Computed values

## AuCu4Mg [F-43m]
r2SCAN results
formation energy from the elements: -0.14 eV atom⁻¹

## Rb3Tl2Cl3F2 [I4/mmm]
HSE06 results
computed E_g: 4.82 eV

## Mo2HfO8 [P-3m1]
sX-LDA results
computed E_g: 4.61 eV

## C6H6BrCdNO3 [P-1], electron carriers
HSE06 with spin–orbit coupling results
Seebeck coefficient S at T = 900 K and doping concentration 1e+18 cm⁻³: -734 μV K⁻¹
Seebeck coefficient S at T = 900 K and doping concentration 1e+19 cm⁻³: -535 μV K⁻¹
Seebeck coefficient S at T = 900 K and doping concentration 1e+20 cm⁻³: -336 μV K⁻¹
Seebeck coefficient S at T = 900 K and doping concentration 1e+21 cm⁻³: -131 μV K⁻¹

## MgBi2Te4 [R-3m], holes
HSE06 with spin–orbit coupling results
Seebeck coefficient S at T = 300 K and doping concentration 1e+18 cm⁻³: 399 μV K⁻¹
Seebeck coefficient S at T = 300 K and doping concentration 1e+19 cm⁻³: 222 μV K⁻¹
Seebeck coefficient S at T = 300 K and doping concentration 1e+20 cm⁻³: 98 μV K⁻¹
Seebeck coefficient S at T = 300 K and doping concentration 1e+21 cm⁻³: 74 μV K⁻¹

## Cr3Mo2C2 [C2/m], uniaxially strained by +2.4% along [100], zero transverse strain
MS-PBEl results
remark: doubtful: the average over energy may be far from the value at the Fermi level itself, and can even change the other way
DOS within ~0.2 eV of E_F: 0.650 states/eV per atom

## Ba2SrMg [P4/mmm]
PBEsol results
bulk modulus: 13 GPa

## PdHf4C3 [R-3m]
r2SCAN results
stiffness coefficient c11: 386 GPa
stiffness coefficient c12: 95.1 GPa
stiffness coefficient c13: 129 GPa
stiffness coefficient c33: 328 GPa
stiffness coefficient c44: 84.0 GPa
stiffness coefficient c14: -31.3 GPa

## Al3CuAs2Se2 [P-4m2], at T = 600 K
r2SCAN results
Λ_median of heat-carrying phonons: 40 nm
median phonon group velocity (heat-carrying modes): 2.5 km s⁻¹
median heat-carrier lifetime: 15 ps

## Hf6PtSn2 [P-62m]
r2SCAN results
R(450 nm): 49 %
R(550 nm): 52 %
R(633 nm): 56 %
R(650 nm): 56 %

## alpha-Ta2C [P-3m1]
r2SCAN results
net magnetization: 0.00 μ_B/atom

## Sn4IrRh3Sr2 [P-4m2]
r2SCAN results
density of states at the Fermi level with spin-orbit coupling: 0.49 per eV per atom

## LuAcS3 [Cmcm], keeping the AcLuSe3 lattice
r2SCAN+rVV10 results
computed E_g: 1.55 eV

## ErCl3 [C2/m], at T = 300 K
r2SCAN+rVV10 results
phonon thermal conductivity: 1.2 W m-1 K-1
monoisotopic lattice thermal conductivity: 1.2 W m-1 K-1
lattice thermal conductivity at a crystallite size of 100 nm: 0.96 W m-1 K-1
lattice thermal diffusivity α_L: 0.90 mm²/s
isochoric heat capacity per unit volume: 1.34 MJ/(m³ K)
anharmonic linewidth/frequency (heat-capacity-weighted, %): 3.8

## AlCuTeS [I2_12_12_1], electron carriers
r2SCAN with spin–orbit coupling results
Seebeck coefficient S at T = 900 K and doping concentration 1e+18 cm⁻³: -469 μV K⁻¹
Seebeck coefficient S at T = 900 K and doping concentration 1e+19 cm⁻³: -278 μV K⁻¹
Seebeck coefficient S at T = 900 K and doping concentration 1e+20 cm⁻³: -119 μV K⁻¹

## Sc2LaP3 [P-3m1]
r2SCAN results
shear modulus: 56.5 GPa
modulus of elasticity: 140 GPa
Poisson's ratio: 0.24
crystallographic density D_x: 4.12 g/cc
bulk modulus: 90.1 GPa
universal anisotropy index A^U: 0.39